crystal, space group, method, result
Ta2OsPtSn2, I-42d, DFT-r2SCAN, cell volume V 481.2 Å³; number of atoms in the cell 24
HfMo₂N, Cmmm, DFT (LDA), cell volume V (Z = 2) 111.6 Å³; volume per atom 13.95 Å³
InTeO3H, P-1, DFT-r2SCAN, cell volume V (12 atoms) 175.2 Å³; volume per atom 14.60 Å³
NpO₃Rb, Pm-3m, r2SCAN+rVV10, cell volume V (Z = 1) 79.25 Å³
GaZr₃, Pm-3m, SCAN+rVV10, cell volume V 80.99 Å³; number of formula units Z 1; volume per atom 20.25 Å³
SiN, Pnnm, DFT-PBEsol, cell volume V 100.4 Å³; number of formula units Z 4
MgSn2Sb2, R-3m, r2SCAN+rVV10, cell volume V (hexagonal axes) 1685 Å³; number of formula units Z 12; volume per atom 28.09 Å³
Ni2AuCu3, P4/mmm, DFT-HSE06, cell volume V 73.96 Å³; number of formula units Z 1
SSe₃Sn₂, Cm, r2SCAN+D3(BJ), cell volume V 385.1 Å³; number of atoms in the cell 12
FeSb2O6, P-31m, PET-OMat-S (machine-learned potential), cell volume V 111.8 Å³; number of formula units Z 1
CaLaMg₄, F-43m, DFT-PBE, cell volume V (24 atoms) 675.1 Å³
Li8TiSnO8, Amm2, DFT-HSE06, cell volume V 366.3 Å³; number of formula units Z 2
Al₄Pt₂Ti, R-3m, SevenNet-l3i5 (machine-learned potential), cell volume V (hexagonal axes) 334.0 Å³; number of formula units Z 3
Ca₂SbSe₇Y₆, R-3m, DFT-r2SCAN, cell volume V (hexagonal axes) 1205 Å³; number of atoms in the cell 48; volume per atom 25.10 Å³
GeO₈Ti₃, C2, DFT-PBE, cell volume V 572.7 Å³; number of atoms in the cell 24
Al₁₂IrSc₄, Im-3m, DFT-r2SCAN, cell volume V (34 atoms) 586.2 Å³; volume per atom 17.24 Å³